Compound & Symmetry & Theory & Result \\
\hline
ScNiZn4 & Pmma & r2SCAN meta-GGA & cell volume 179.9 Å³; number of atoms in the cell 12; volume per atom 14.99 Å³ \\
InSbTe3 & R3m & PBE+D3(BJ) & conventional cell volume (hexagonal axes) 461.9 Å³; number of atoms in the cell 15 \\
Ca4RuO6 & R-3c & r2SCAN meta-GGA & cell volume (hexagonal axes, Z = 6) 838.2 Å³ \\
Sr4YTi5O15 & C2/m & r2SCAN+U & unit cell volume (Z = 2) 594.0 Å³ \\
In$_2$B$_2$Al$_3$As$_7$ & R3m, no. 160 & PET-OMat-S (machine-learned potential) & volume of the conventional unit cell (hexagonal axes, Z = 3) 942.3 Å³; volume per atom 22.44 Å³ \\
AlGaB$_4$ & Immm, no. 71 & r2SCAN meta-GGA & unit cell volume 106.8 Å³; number of formula units Z 2; volume per atom 8.897 Å³ \\
AgMgBeAlTe$_4$ & I$\bar{4}$, no. 82 & r2SCAN+rVV10 & unit-cell volume (Z = 2) 460.3 Å³ \\
ε-Ag$_3$Sn & - & DFT (PBEsol) & unit cell volume 145.3 Å³; number of atoms in the cell 8 \\
CaGaSb$_2$ & Pbam, no. 55 & r2SCAN meta-GGA & unit cell volume (Z = 4) 469.8 Å³ \\
SnGe5Si2 & Cmm2 & PET-OMAD-S (machine-learned potential) & cell volume V (16 atoms) 373.6 Å³ \\
Sc$_6$Bi$_2$P & P$\bar{6}$2m, no. 189 & DFT (PBEsol) & unit cell volume 195.5 Å³; number of atoms in the cell 9 \\
CdZnW$_2$O$_8$ & P2, no. 3 & CHGNet 0.3.0 (machine-learned potential) & unit cell volume 149.3 Å³; number of formula units Z 1 \\
MgBe$_4$S$_5$ & P2$_1$, no. 4 & r2SCAN+rVV10 & cell volume V 315.4 Å³; number of formula units Z 2 \\
InVSe$_2$ & P$\bar{6}$m2, no. 187 & r2SCAN meta-GGA & volume of the conventional unit cell (Z = 1) 90.40 Å³ \\
PaTe$_3$ & P2$_1$/m, no. 11 & r2SCAN+rVV10 & unit cell volume (Z = 2) 259.6 Å³ \\
KVSe$_2$ & R3m, no. 160 & DFT (PBEsol) & cell volume V (hexagonal axes, Z = 3) 274.5 Å³ \\
In2GaAl2As5 & I-4m2 & PET-MAD-S 1.6 (machine-learned potential) & volume of the conventional unit cell (20 atoms) 499.9 Å³; volume per atom 24.99 Å³ \\
γ-Si3N4 & Fd-3m & PET-OMat-S (machine-learned potential) & volume of the unit cell (56 atoms) 472.2 Å³; volume per atom 8.433 Å³ \\
Sr$_2$ZnS$_2$F$_2$ & P$\bar{4}$m2, no. 115 & SevenNet-l3i5 (machine-learned potential) & cell volume V 137.0 Å³; number of formula units Z 1; volume per atom 19.57 Å³ \\
Sr$_5$Nb$_2$V$_2$O$_{15}$ & P3m1, no. 156 & PET-OMAD-S (machine-learned potential) & unit cell volume (Z = 1) 295.8 Å³ \\
NbI$_5$ & P$\bar{1}$, no. 2 & DFT (PBEsol) & unit-cell volume (12 atoms) 446.6 Å³ \\
HfPtAl & P-62m & r2SCAN meta-GGA & volume of the unit cell 155.9 Å³; number of atoms in the cell 9 \\
Cs$_2$Mn$_3$Cl$_8$ & C2/m, no. 12 & r2SCAN+U+rVV10 & cell volume 783.6 Å³; number of formula units Z 2; volume per atom 30.14 Å³ \\
NiB & Cmcm, no. 63 & HISS & unit cell volume 61.65 Å³; number of formula units Z 4; volume per atom 7.706 Å³ \\
Ti$_2$AuB$_2$ & Cmmm, no. 65 & PET-OMAD-S (machine-learned potential) & unit cell volume (Z = 2) 115.0 Å³ \\
Sn2Mo3O8 & R3m & r2SCAN meta-GGA & cell volume V (hexagonal axes, 39 atoms) 611.5 Å³ \\
Mn$_2$Fe$_2$Ni & Fmm2, no. 42 & DFT (PBE) & unit cell volume 225.3 Å³; number of atoms in the cell 20; volume per atom 11.27 Å³ \\
PtWN$_2$ & P$\bar{6}$m2, no. 187 & r2SCAN meta-GGA & unit cell volume (4 atoms) 46.56 Å³ \\
SrB4O7 & Pmn21 & PBE+D3 & volume of the conventional unit cell (Z = 2) 202.8 Å³ \\
ordered Sc$_{0.5}$Al$_{0.5}$N & C2/m, no. 12 & DFT (PBEsol) & unit-cell volume (16 atoms) 157.6 Å³ \\
Hg$_5$Se$_4$Te & I$\bar{4}$m2, no. 119 & Stillinger-Weber (force field) & cell volume 584.0 Å³; number of formula units Z 2 \\
CaMgAu2 & P4/mmm & DFT-LDA & cell volume 76.98 Å³; number of formula units Z 1 \\